First-principles data

With r²SCAN with spin–orbit coupling, we obtain for V2FePt2 in C2/m, No. 12 a μ₀M_spin of 0.08 T. With r²SCAN with spin–orbit coupling, we obtain for Co6AlGe in P4/mmm a μ₀M_spin of 1.18 T. With r²SCAN with spin–orbit coupling, we obtain for Cu2MnBr6 in C2/c a μ₀M_spin of 0.15 T. Calculations on CoNiPt in I4mm, No. 107 with r²SCAN with spin–orbit coupling yield a μ₀M_spin of 0.95 T. Calculations on Ti4Co5Ga in P4/mmm, No. 123 with r²SCAN with spin–orbit coupling yield a μ₀M_spin of 0.36 T. Calculations on Cr2Fe3Ge2 in R3m, No. 160 with r²SCAN with spin–orbit coupling yield a μ₀M_spin of 0.98 T. Calculations on TlCuVCl5 in C2/c, No. 15 with r²SCAN with spin–orbit coupling yield a μ₀M_spin of 0.12 T. Calculations on ZrFe3Zn9 in C2/m, No. 12 with r²SCAN with spin–orbit coupling yield a μ₀M_spin of 0.16 T. Calculations on YCo4Sb2 in P42/mnm, No. 136 with r²SCAN with spin–orbit coupling yield a μ₀M_spin of 0.62 T. With r²SCAN with spin–orbit coupling, we obtain for Fe6Zn2Al in C2/m, No. 12 a μ₀M_spin of 1.56 T. With r²SCAN with spin–orbit coupling, we obtain for KCrVCl6 in P-31c, No. 163 a μ₀M_spin of 0.30 T. With r²SCAN with spin–orbit coupling, we obtain for SrCaMnF6 in P312, No. 149 a μ₀M_spin of 0.42 T.